Calculated properties

1. LaVF7 [C2/c]: r2SCAN+U+rVV10 volume of the unit cell 490.0 Å³, number of atoms in the cell 36
2. NiBi4 [P4/nbm]: PBEsol conventional cell volume 263.5 Å³, number of atoms in the cell 10, volume per atom 26.35 Å³
3. RuCo$_{3}$GeSi$_{3}$ [R3]: PBEsol conventional cell volume (hexagonal axes) 277.1 Å³, number of formula units Z 3, volume per atom 11.55 Å³
4. TaNb3Ir5 [Imm2]: HSE06 volume of the conventional unit cell (18 atoms) 282.0 Å³, volume per atom 15.67 Å³
5. RbTlSe3 [P21/c]: r2SCAN volume of the unit cell (20 atoms) 732.4 Å³
6. InAl$_{4}$BP$_{6}$ [P3m1]: r2SCAN unit-cell volume (12 atoms) 239.4 Å³, volume per atom 19.95 Å³
7. Mn$_{4}$Co$_{3}$Ni [P4/mmm]: PBEsol unit-cell volume 90.29 Å³, number of formula units Z 1, volume per atom 11.29 Å³
8. Ni [Fm-3m]: PBEsol unit-cell volume (4 atoms) 41.53 Å³, volume per atom 10.38 Å³
9. CdZnS$_{2}$ [P3m1]: LDA cell volume V 84.01 Å³, number of formula units Z 1, volume per atom 21.00 Å³
10. delafossite ScCuO2 [R-3m]: SevenNet-l3i5 (machine-learned potential) volume of the unit cell (hexagonal axes) 156.5 Å³, number of formula units Z 3, volume per atom 13.04 Å³
11. AgPd$_{2}$Sn$_{4}$ [R$\bar{3}$m]: r2SCAN cell volume V (hexagonal axes) 465.0 Å³, number of formula units Z 3
12. Sc$_{2}$Sb$_{4}$O$_{8}$BrCl [I4/mmm]: AM05 cell volume (32 atoms) 478.3 Å³
13. MnGaAl [P42/mmc]: r2SCAN unit cell volume (6 atoms) 97.32 Å³, volume per atom 16.22 Å³
14. Ti$_{2}$Si$_{3}$C$_{3}$Sn$_{2}$ [P3m1]: PET-OMat-S (machine-learned potential) volume of the conventional unit cell (10 atoms) 155.7 Å³
15. Mn4Cr3Ru [Pmmm]: PBEsol (remark: doubtful) unit cell volume 90.35 Å³, number of atoms in the cell 8
16. NaAcTe$_{2}$ [R$\bar{3}$m]: HSE06 conventional cell volume (hexagonal axes, Z = 3) 445.4 Å³, volume per atom 37.12 Å³